First-principles data

## TaNiAl (Imma, orthorhombic)
r2SCAN+rVV10 results
unit cell volume: 164.7 Å³
number of formula units Z: 4

## zincblende HgS
DFT-LDA results
unit cell volume: 198.3 Å³
number of formula units Z: 4

## pyrite-type PdSe2
TM results
unit cell volume (Z = 4): 236.3 Å³

## YBe2Al2 (P4/nmm, tetragonal)
r²SCAN results
unit cell volume: 158.7 Å³
number of atoms in the cell: 10
volume per atom: 15.87 Å³

## TlFeF4 (C2/c)
PBE+U results
unit cell volume: 388.8 Å³
number of atoms in the cell: 24
volume per atom: 16.20 Å³

## Li2HfF6 (P-31m, trigonal)
LAK results
unit cell volume (Z = 1): 96.30 Å³

## SrPbH6 (R-3)
GGA-PBEsol results
unit cell volume (hexagonal axes): 272.7 Å³
number of atoms in the cell: 24

## PdBiSe (P2_13, cubic)
AM05 results
unit cell volume: 271.6 Å³
number of atoms in the cell: 12
volume per atom: 22.64 Å³

## SrYAl2Ga2 (Imm2, orthorhombic)
GGA-PBEsol results
unit cell volume: 247.2 Å³
number of atoms in the cell: 12
volume per atom: 20.60 Å³

## Ga7Sb6As (R3m, rhombohedral)
PET-OMAD-S (machine-learned potential) results
unit cell volume (hexagonal axes, Z = 3): 1162 Å³
volume per atom: 27.67 Å³

## BeCoI4 (I-4, tetragonal)
r2SCAN+U+rVV10 results
unit cell volume: 410.3 Å³
number of atoms in the cell: 12
volume per atom: 34.19 Å³

## ScPdSn (F-43m, cubic)
r²SCAN results
unit cell volume: 258.6 Å³
number of atoms in the cell: 12

## Zr3O (R32, rhombohedral)
GGA-PBEsol results
unit cell volume (hexagonal axes, 48 atoms): 837.1 Å³
volume per atom: 17.44 Å³

## BaSrZr2O6 (Imm2, orthorhombic)
r²SCAN results
unit cell volume: 288.1 Å³
number of formula units Z: 2

## Bi4SiTe7 (P-3m1)
r2SCAN+rVV10 results
unit cell volume (Z = 1): 397.7 Å³

## CoPt2NiSi2 (R3m, rhombohedral)
r2SCAN+rVV10 results
unit cell volume (hexagonal axes): 243.3 Å³
number of atoms in the cell: 18